Simulation summary

## monoclinic IrSe$_{4}$Ti [C2/m, monoclinic]
r2SCAN+rVV10 results
interband ε2 (3 eV): 11
interband ε2 (5 eV): 7.2